Mo3Te2Se2S2 (space group P3m1) / HSE06 with spin–orbit coupling / intrinsic a-axis conductivity per unit relaxation time (σa/τ) at room temperature 28 ×10¹⁸ per Ω m s / intrinsic a-axis conductivity per unit relaxation time (σa/τ) at T = 600 K 28 ×10¹⁸ per Ω m s / intrinsic a-axis conductivity per unit relaxation time (σa/τ) at T = 900 K 30 ×10¹⁸ per Ω m s
GaSiAsSe (space group P3m1), at 300 K / r2SCAN+rVV10 / lattice thermal conductivity 26 W/m-K / κL (isotopically pure) 27 W/m-K / lattice thermal conductivity at a grain size of 100 nm 11 W/m-K / thermal diffusivity α (lattice only) 16 mm²/s / isochoric heat capacity per unit volume 1.57 MJ/(m³ K) / heat-capacity-weighted mean anharmonic linewidth relative to frequency (%) 0.53